r2SCAN+rVV10 with HSE06 band edges predicts that Mg on Cu's site in Tl3Cu3Ta2S8 in C2 (site 4c at 0.13 0.25 0.68) (remark: further charges may be stable) has a (+/0) donor level above the valence band of 2.12 eV and a (+/0) donor level below the conduction band of 0.49 eV.
r²SCAN gives monoclinic BaRh2In2 in C2/m, #12 a width of the photon-energy range with hyperbolic dispersion of 0.00 eV and an average imaginary part of the interband relative permittivity (800–2500 nm) of 41.
r2SCAN+rVV10 shifted to the HSE06 gap gives triclinic Sb2XeF14 in P-1, #2 a refractive index in the long-wavelength limit of 1.55, an electronic part of the relative permittivity (εel) of 2.39, a refractive index at 589 nm of 1.56, an optical anisotropy Δn in the long-wavelength limit of 0.164, a birefringence at 589 nm of 0.175 and an Abbe no. of 44.
r²SCAN predicts that tetragonal ScFeIn5 in P4/mmm, #123 has a Fe–In nearest-neighbor distance of 2.72 Å, a distance between nearest indium atoms of 2.98 Å and a Sc–In nearest-neighbor distance of 3.16 Å.